SrMg4Pd2 [P42/mnm] by r2SCAN => energy above the convex hull 5 meV atom⁻¹, energy of cohesion 2.88 eV/atom, N(EF) 0.46 per eV per atom, Sommerfeld constant without mass enhancement 7.63 mJ/(mol K²), mass density 4.31 g/cm3
Bi1 Po1 Tl3 [P21/m, no. 11] by r2SCAN+rVV10 => energy above the convex hull 27 meV atom⁻¹, energy of cohesion 2.54 eV/atom, N(EF) 0.08 per eV per atom, Sommerfeld constant without mass enhancement 0.90 mJ/(mol K²), mass density 9.93 g/cm3, formation energy per atom including spin-orbit coupling -0.093 eV/atom
Cu1 Mg1 Si1 [Imm2, no. 44] by r2SCAN => energy above the convex hull 61 meV atom⁻¹, energy of cohesion 3.56 eV/atom, N(EF) 0.21 per eV per atom, Sommerfeld constant without mass enhancement 1.47 mJ/(mol K²), mass density 4.26 g/cm3
Ge2 Si1 Te3 Y6 [C2/m, no. 12] by r2SCAN+rVV10 => energy above the convex hull 6 meV atom⁻¹, energy of cohesion 5.27 eV/atom, N(EF) 0.11 per eV per atom, Sommerfeld constant without mass enhancement 3.1 mJ/(mol K²), mass density 5.51 g/cm3, formation energy per atom including spin-orbit coupling -1.386 eV/atom
As2 Co2 Pr1 [I4/mmm, no. 139] by r2SCAN => energy above the convex hull 65 meV atom⁻¹, N(EF) 0.42 per eV per atom, Sommerfeld constant without mass enhancement 4.95 mJ/(mol K²), mass density 8.08 g/cm3, total magnetization excluding 4f moments 1.91 μB per formula unit
Co1 Se1 Te1 [P3m1, no. 156] by r2SCAN+rVV10 => energy above the convex hull 54 meV atom⁻¹, energy of cohesion 3.62 eV/atom, N(EF) 0.48 per eV per atom, Sommerfeld constant without mass enhancement 3.36 mJ/(mol K²), mass density 7.33 g/cm3, formation energy per atom including spin-orbit coupling -0.224 eV/atom
Fe1 Mo3 N1 Ni1 [P213, no. 198] by r2SCAN => energy above the convex hull 20 meV atom⁻¹, energy of cohesion 5.38 eV/atom, N(EF) 0.49 per eV per atom, Sommerfeld constant without mass enhancement 6.90 mJ/(mol K²), mass density 9.33 g/cm3
In1 Ta7 [Cmmm, no. 65] by r2SCAN => energy above the convex hull 0.0 meV atom⁻¹, energy of cohesion 7.27 eV/atom, N(EF) 0.71 per eV per atom, Sommerfeld constant without mass enhancement 13.44 mJ/(mol K²), mass density 15.57 g/cm3, formation energy per atom including spin-orbit coupling -0.011 eV/atom
Y2AgAl [Fm-3m] by r2SCAN => energy above the convex hull 13 meV atom⁻¹, energy of cohesion 4.06 eV/atom, N(EF) 0.58 per eV per atom, Sommerfeld constant without mass enhancement 5.48 mJ/(mol K²), mass density 5.38 g/cm3
Ca2 Cu3 Ge4 Rh1 [P-4m2, no. 115] by r2SCAN => energy above the convex hull 72 meV atom⁻¹, energy of cohesion 4.14 eV/atom, N(EF) 0.43 per eV per atom, Sommerfeld constant without mass enhancement 10.2 mJ/(mol K²), mass density 6.34 g/cm3
Rb2NaCu2Cl6 [C2/m] by r2SCAN+U+rVV10 => energy above the convex hull 60 meV atom⁻¹, N(EF) 0.43 per eV per atom, Sommerfeld constant without mass enhancement 11.2 mJ/(mol K²), mass density 3.00 g/cm3
In1 Pd2 Zn1 [Fm-3m, no. 225] by r2SCAN => energy above the convex hull 27 meV atom⁻¹, energy of cohesion 3.58 eV/atom, N(EF) 0.34 per eV per atom, Sommerfeld constant without mass enhancement 3.20 mJ/(mol K²), mass density 10.36 g/cm3
Ga3 La7 N2 [Cmmm, no. 65] by r2SCAN => energy above the convex hull 65 meV atom⁻¹, energy of cohesion 4.65 eV/atom, N(EF) 0.69 per eV per atom, Sommerfeld constant without mass enhancement 19.6 mJ/(mol K²), mass density 6.39 g/cm3
Al1 Nb1 Pt6 [P4/mmm, no. 123] by r2SCAN => energy above the convex hull 8 meV atom⁻¹, energy of cohesion 6.24 eV/atom, N(EF) 0.21 per eV per atom, Sommerfeld constant without mass enhancement 4.00 mJ/(mol K²), mass density 17.59 g/cm3, formation energy per atom including spin-orbit coupling -0.704 eV/atom
Sr2CaZn2Ge2 [R-3m] by r2SCAN+rVV10 => energy above the convex hull 88 meV atom⁻¹, energy of cohesion 3.04 eV/atom, N(EF) 0.32 per eV per atom, Sommerfeld constant without mass enhancement 5.32 mJ/(mol K²), mass density 4.21 g/cm3
Mn1 Pd9 Y2 [P4/mmm, no. 123] by r2SCAN => energy above the convex hull 20 meV atom⁻¹, energy of cohesion 4.72 eV/atom, N(EF) 0.66 per eV per atom, Sommerfeld constant without mass enhancement 18.6 mJ/(mol K²), mass density 10.03 g/cm3
LaPtZn [Pnma] by r2SCAN => energy above the convex hull 0.0 meV atom⁻¹, energy of cohesion 4.67 eV/atom, N(EF) 0.67 per eV per atom, Sommerfeld constant without mass enhancement 4.71 mJ/(mol K²), mass density 10.31 g/cm3, formation energy per atom including spin-orbit coupling -0.956 eV/atom
Al3 Au2 Hf3 Ni1 [P-62m, no. 189] by r2SCAN => energy above the convex hull 0.0 meV atom⁻¹, energy of cohesion 5.26 eV/atom, N(EF) 0.33 per eV per atom, Sommerfeld constant without mass enhancement 6.93 mJ/(mol K²), mass density 11.43 g/cm3, formation energy per atom including spin-orbit coupling -0.703 eV/atom
Pt1 Sn1 Y1 [Pnma, no. 62] by r2SCAN => energy above the convex hull 12 meV atom⁻¹, energy of cohesion 5.52 eV/atom, N(EF) 0.42 per eV per atom, Sommerfeld constant without mass enhancement 2.97 mJ/(mol K²), mass density 10.21 g/cm3, formation energy per atom including spin-orbit coupling -1.158 eV/atom
Ga5 In1 Zn1 [P4/mmm, no. 123] by r2SCAN => energy above the convex hull 109 meV atom⁻¹, energy of cohesion 2.47 eV/atom, N(EF) 0.34 per eV per atom, Sommerfeld constant without mass enhancement 5.67 mJ/(mol K²), mass density 6.48 g/cm3
Sr4Mg3In [P4/mmm] by r2SCAN => energy above the convex hull 57 meV atom⁻¹, energy of cohesion 2.02 eV/atom, N(EF) 0.79 per eV per atom, Sommerfeld constant without mass enhancement 14.88 mJ/(mol K²), mass density 3.11 g/cm3
Al5 Mg1 Y6 [Cmmm, no. 65] by r2SCAN => energy above the convex hull 18 meV atom⁻¹, energy of cohesion 4.11 eV/atom, N(EF) 0.36 per eV per atom, Sommerfeld constant without mass enhancement 10.3 mJ/(mol K²), mass density 4.01 g/cm3
LaRh3Bi2 [P21/m] by r2SCAN => energy above the convex hull 68 meV atom⁻¹, energy of cohesion 4.59 eV/atom, N(EF) 0.58 per eV per atom, Sommerfeld constant without mass enhancement 8.16 mJ/(mol K²), mass density 10.93 g/cm3, formation energy per atom including spin-orbit coupling -0.402 eV/atom
YMgNi10 [Pmmm] by r2SCAN => energy above the convex hull 55 meV atom⁻¹, energy of cohesion 4.50 eV/atom, N(EF) 0.79 per eV per atom, Sommerfeld constant without mass enhancement 22.3 mJ/(mol K²), mass density 7.54 g/cm3
B1 La1 Ru2 Zn2 [P4/mmm, no. 123] by r2SCAN => energy above the convex hull 0.0 meV atom⁻¹, energy of cohesion 4.70 eV/atom, N(EF) 0.44 per eV per atom, Sommerfeld constant without mass enhancement 6.18 mJ/(mol K²), mass density 8.17 g/cm3
Fe12 Nd2 P7 [P-6, no. 174] by r2SCAN => energy above the convex hull 69 meV atom⁻¹, N(EF) 0.51 per eV per atom, Sommerfeld constant without mass enhancement 25.0 mJ/(mol K²), mass density 7.05 g/cm3, total magnetization excluding 4f moments 0.00 μB per formula unit
Au3 Ba2 Sn5 [C2/c, no. 15] by r2SCAN => energy above the convex hull 0.0 meV atom⁻¹, energy of cohesion 3.67 eV/atom, N(EF) 0.26 per eV per atom, Sommerfeld constant without mass enhancement 6.2 mJ/(mol K²), mass density 8.85 g/cm3, formation energy per atom including spin-orbit coupling -0.609 eV/atom
Pt1 Rh1 Sr4 [C2/c, no. 15] by r2SCAN => energy above the convex hull 11 meV atom⁻¹, energy of cohesion 3.50 eV/atom, N(EF) 0.44 per eV per atom, Sommerfeld constant without mass enhancement 6.24 mJ/(mol K²), mass density 5.54 g/cm3, formation energy per atom including spin-orbit coupling -0.429 eV/atom
Sc2Co2Sn [Cmmm] by r2SCAN => energy above the convex hull 62 meV atom⁻¹, energy of cohesion 4.55 eV/atom, N(EF) 0.42 per eV per atom, Sommerfeld constant without mass enhancement 5.00 mJ/(mol K²), mass density 6.19 g/cm3, formation energy per atom including spin-orbit coupling -0.394 eV/atom
V5Mn4Ru [P4/mmm] by r2SCAN => energy above the convex hull 9 meV atom⁻¹, energy of cohesion 4.50 eV/atom, N(EF) 0.63 per eV per atom, Sommerfeld constant without mass enhancement 14.9 mJ/(mol K²), mass density 7.19 g/cm3
Na2 Pd3 Sn2 [R-3m, no. 166] by r2SCAN => energy above the convex hull 2 meV atom⁻¹, energy of cohesion 3.44 eV/atom, N(EF) 0.33 per eV per atom, Sommerfeld constant without mass enhancement 5.39 mJ/(mol K²), mass density 7.18 g/cm3, formation energy per atom including spin-orbit coupling -0.442 eV/atom
In5 Ni3 Sc2 [Cmc21, no. 36] by r2SCAN => energy above the convex hull 52 meV atom⁻¹, energy of cohesion 3.76 eV/atom, N(EF) 0.50 per eV per atom, Sommerfeld constant without mass enhancement 11.9 mJ/(mol K²), mass density 7.54 g/cm3